First-principles data

At the r2SCAN + SOC level, free holes in BiO6RhTe (#163) (remark: The undoped crystal's own electrons and holes change the coefficient by 10 μV/K or more up to 10¹⁸ per cm³ at 900 K, and the second set's often at heavier doping and lower temperature too. Those values hang on the gap, and on giving electrons and holes the same relaxation time. r2SCAN usually makes a gap too narrow. HSE06 gives these bands a gap of 2.36 eV) shows a highest power factor over relaxation time (300 K) of 11 ×10¹⁰ W/(m K² s), a highest power factor over relaxation time (600 K) of 18 ×10¹⁰ W/(m K² s) and a highest power factor over relaxation time (900 K) of 22 ×10¹⁰ W/(m K² s).

At the HSE06 + SOC level, n-type conduction in CdCuGaS3 (#8) shows a highest power factor over relaxation time (300 K) of 1.7 ×10¹⁰ W/(m K² s), a highest power factor over relaxation time (600 K) of 4.6 ×10¹⁰ W/(m K² s) and a highest power factor over relaxation time (900 K) of 8.3 ×10¹⁰ W/(m K² s).

At the r2SCAN + SOC level, free holes in OSeTh (#129) (remark: The undoped crystal's own electrons and holes change the coefficient by 10 μV/K or more up to 10¹⁸ per cm³ at 900 K, and the second set's often at heavier doping and lower temperature too. Those values hang on the gap, and on giving electrons and holes the same relaxation time. r2SCAN usually makes a gap too narrow. HSE06 gives these bands a gap of 1.36 eV) shows a highest power factor over relaxation time (300 K) of 4.7 ×10¹⁰ W/(m K² s), a highest power factor over relaxation time (600 K) of 14 ×10¹⁰ W/(m K² s) and a highest power factor over relaxation time (900 K) of 24 ×10¹⁰ W/(m K² s).

According to HSE06 + SOC, n-type conduction in BaPd2S4 (#11) has a highest power factor over relaxation time (300 K) of 4.4 ×10¹⁰ W/(m K² s), a highest power factor over relaxation time (600 K) of 12 ×10¹⁰ W/(m K² s) and a highest power factor over relaxation time (900 K) of 19 ×10¹⁰ W/(m K² s).